1. InN0.979As0.021 [P63mc], random alloy: DFT (r2SCAN) energy of formation -0.09 eV/atom
2. Er15Ga2Si14 [Pmma, orthorhombic]: r2SCAN+rVV10 energy of formation -0.90 eV/atom
3. Cl2H6MgN2 [C2/m, monoclinic]: r2SCAN+rVV10 energy of formation -0.97 eV/atom; vs observed: Cl2H6MgN2 (Cmmm): formation enthalpy = -895.3 kJ/mol (single crystal)
4. BaGa3 [P63/mmc]: DFT (r2SCAN) energy of formation -0.43 eV/atom
5. Cu3GaO6 [I41/amd, tetragonal]: DFT (r2SCAN) energy of formation -0.91 eV/atom
6. AuSi [Pnma, orthorhombic]: hybrid DFT (HSE06) energy of formation 0.18 eV/atom
7. BeMg3Se4 [I-42m, tetragonal]: hybrid DFT (HSE06) energy of formation -1.26 eV/atom
8. O7Si2V2 [P-1, triclinic]: r2SCAN+U energy of formation -2.81 eV/atom
9. AgHg2GaTe4 [I-42m]: r2SCAN+rVV10 energy of formation -0.23 eV/atom
10. AuBr6Rb3 [Immm, orthorhombic]: r2SCAN+rVV10 energy of formation -1.28 eV/atom
11. Mo3N2 [R-3m, rhombohedral]: DFT (r2SCAN) energy of formation -0.42 eV/atom
12. Ac3N6P2Y [P-3m1, trigonal]: DFT (r2SCAN) energy of formation -1.43 eV/atom
13. bixbyite La2O3: optB88-vdW energy of formation -3.69 eV/atom; vs observed: La2O3 (hexagonal, P-3m1): formation enthalpy = -428.7 kcal/mol, or -3.718 eV/atom (298.15 K)
14. Cd6Cs6Te11 [Pmc21, orthorhombic]: r2SCAN+rVV10 energy of formation -0.86 eV/atom
15. Sr3YMn2O8 [Amm2]: r2SCAN+U energy of formation -2.89 eV/atom
16. AlAmO3 [I4/mcm, tetragonal]: DFT (r2SCAN) energy of formation -3.29 eV/atom
17. GaGeSc2 [Amm2, orthorhombic]: DFT (r2SCAN) energy of formation -0.83 eV/atom
18. Ge6Pt4Y3 [P21/m, monoclinic]: DFT (r2SCAN) energy of formation -0.94 eV/atom
19. GaNi3Y3 [Cmcm, orthorhombic]: DFT (r2SCAN) energy of formation -0.49 eV/atom
20. Ba7Nb2O12 [P2/c, monoclinic]: DFT (r2SCAN) energy of formation -3.04 eV/atom
21. BaOSZn [Cmcm, orthorhombic]: rev-vdW-DF2 energy of formation -1.95 eV/atom
22. Cs2RbMoBr6 [Fm-3m]: r2SCAN+U+rVV10 energy of formation -1.59 eV/atom
23. Fe4Ni5Zn [Pmmm, orthorhombic]: DFT (r2SCAN) energy of formation -0.11 eV/atom
24. Mg2TiO4 [I-42d]: DFT (LDA) (remark: doubtful: it includes the strain energy of another functional's geometry) energy of formation -3.10 eV/atom; vs observed: Mg2TiO4 (Fd-3m): formation enthalpy = -2164 kJ/mol, or -3.2041 eV/atom (298 K)